DFT results

We ran r2SCAN+U on Na2CeNiO4 in P4122 and found that its ΔHf is -2.3 eV per atom.

When trigonal ordered Na₀.₅Rb₀.₅TaS₂ in P3̄m1 is calculated with r2SCAN, the ΔHf is -1.3 eV per atom.

We ran LDA on trigonal HfReS₂Se₂ in P3̄m1 (remark: doubtful) and found that its ΔHf is -0.9 eV per atom.

When tetragonal Nb₂NiRh in I4/mmm is calculated with r2SCAN, the ΔHf is -0.3 eV per atom.